Computed values

At the GGA-PBEsol level, Y3FeC [Cmcm, #63] shows a magnetic moment of 0.00 μB/atom.
At the GGA-PBEsol level, a (11-20) slab of Co2NiAl3 [P3m1, #156] (8.1 Å thin film) shows a magnetic moment of 0.43 μB/atom.
At the r²SCAN level, YAu3O6 [P2_1/c, #14] shows a magnetic moment of 0.00 μB/atom.
According to r²SCAN, K8Al2O7 [Pa-3, #205] has a magnetic moment of 0.00 μB/atom.
At the optB86b-vdW level, beta-FeSO4 (remark: in its own antiferromagnetic order) shows a magnetic moment of 0.00 μB/atom.
According to r²SCAN, Hf6Co5Ir [Immm, #71] has a magnetic moment of 0.48 μB/atom.
At the PBEsol+SOC level, Fe7Si [I4/mmm, #139] shows a magnetic moment of 1.70 μB/atom.
According to r2SCAN+rVV10, Ca5P3 [Cmcm, #63] (remark: the magnetic order is undecided) has a magnetic moment of 0.11 μB/atom.
At the r2SCAN+U level, AlCrIrO6 [P4_2nm, #102] shows a magnetic moment of 0.00 μB/atom.
According to r2SCAN+rVV10, Sb4(P2Se6)3 [P2_1/c, #14] has a magnetic moment of 0.00 μB/atom.
According to r²SCAN, CeRu2Al10 [Cmcm, #63] has a magnetic moment of 0.00 μB/atom.
At the r2SCAN+U level, zircon-type YVO4 shows a magnetic moment of 0.00 μB/atom.
According to r²SCAN, GeNb2O7 [C2] has a magnetic moment of 0.00 μB/atom.
At the HSE06+D3 level, Sm2Mg2NiCuBi4 [R3m, #160] (remark: 4f moments left out) shows a magnetic moment of 0.00 μB/atom.
At the SCAN level, CsCl-type LuIr shows a magnetic moment of 0.00 μB/atom.
According to r2SCAN+rVV10, BiInTe2 [R-3m, #166] has a magnetic moment of 0.00 μB/atom.
At the r²SCAN level, RhNi4 [I4/mmm] (-1% biaxial strain in the (001) plane) shows a magnetic moment of 0.79 μB/atom.
At the GGA-PBEsol level, NbCo6Mo [P4/mmm] shows a magnetic moment of 0.42 μB/atom.
According to r2SCAN+U+rVV10, Cs4MnSb2Br12 [R-3m, #166] has a magnetic moment of 0.00 μB/atom.
At the r²SCAN level, Sc2Hf2GeSe8 [C2/m, #12] shows a magnetic moment of 0.00 μB/atom.
At the r2SCAN+U level, KCu2Mg2V3O12 [C2/c] shows a magnetic moment of 0.00 μB/atom.
At the GGA-PBEsol level, CrFe5Tl2 [I4/mmm, #139] shows a magnetic moment of 1.36 μB/atom.
At the r²SCAN level, Mn2FeGe5 [P-4n2, #118] shows a magnetic moment of 0.00 μB/atom.
According to r²SCAN, TiTa2VC4 [P2/m, #10] has a magnetic moment of 0.00 μB/atom.